## BiMn2O2(AsO4) (No. 62)
r²SCAN+U results
unit cell volume: 559.2 Å³
number of formula units Z: 4
volume per atom: 13.98 Å³